Calculated properties

BEEF-vdW run on Sc4C2F3 [No. 164] finished: cell volume V (9 atoms) = 123.5 Å³
r²SCAN run on Sc2SeS [No. 194] finished: cell volume V = 151.3 Å³, number of formula units Z = 2
PBEsol run on ZrGeO4 [Cm] finished: cell volume V (24 atoms) = 308.6 Å³, volume per atom = 12.86 Å³
PET-OMAD-S+D3(BJ) (machine-learned potential) run on BiSbTe3 [No. 26] finished: cell volume V (Z = 4) = 601.0 Å³
r²SCAN run on RhPTe [P21/c] finished: cell volume V (Z = 4) = 231.2 Å³, volume per atom = 19.27 Å³
HSE06+D3 run on Sr4V2O4(Se2O5)(SeO3)4 [Fdd2] finished: cell volume V (Z = 8) = 3815 Å³, volume per atom = 14.45 Å³
PBEsol run on B2 AuMg [No. 221] finished: cell volume V = 34.51 Å³, number of atoms in the cell = 2
LDA run on Zn3Cd3S5Se [No. 156] finished: cell volume V = 263.4 Å³, number of formula units Z = 1
r²SCAN run on MgY2B4O10 [No. 14] finished: cell volume V (Z = 2) = 307.0 Å³
HSE06 run on Hf2Sn2O [P4/mmm] finished: cell volume V = 97.50 Å³, number of atoms in the cell = 5
r²SCAN run on CoAlO3 [R3c] finished: cell volume V (hexagonal axes, 30 atoms) = 254.4 Å³, volume per atom = 8.480 Å³
r²SCAN run on ScAg2S2Cl [No. 164] finished: cell volume V (6 atoms) = 133.9 Å³
PBE run on LiHS [Ama2] finished: cell volume V = 192.2 Å³, number of formula units Z = 4
r²SCAN run on Au2Y3TbAs4 [No. 194] finished: cell volume V = 460.2 Å³, number of formula units Z = 2
r²SCAN run on PtPdHg2Te4 [No. 164] finished: cell volume V (8 atoms) = 232.0 Å³
PET-OMAD-S (machine-learned potential) run on GaInS3 [No. 161] finished: cell volume V (hexagonal axes, Z = 6) = 597.3 Å³
MS2 run on alpha-Zr [No. 194] finished: cell volume V (2 atoms) = 46.36 Å³
r²SCAN+rVV10 run on InGe2SbTe5 [P3m1] finished: cell volume V (Z = 1) = 267.9 Å³
PBE run on LiCl [No. 186] finished: cell volume V (4 atoms) = 83.57 Å³, volume per atom = 20.89 Å³
r²SCAN run on Mn8Co [I4/mmm] finished: cell volume V (Z = 2) = 253.1 Å³
r²SCAN+D3(BJ) run on AlPTe4 [No. 23] finished: cell volume V = 410.8 Å³, number of formula units Z = 2, volume per atom = 34.23 Å³
r²SCAN run on Rh5TaTi2 [No. 55] finished: cell volume V (Z = 2) = 236.6 Å³
r²SCAN run on Ba3SnHf2O9 [P4/mmm] finished: cell volume V (15 atoms) = 216.3 Å³
PBEsol run on Nb8Cs3O12 [No. 107] finished: cell volume V = 692.3 Å³, number of formula units Z = 2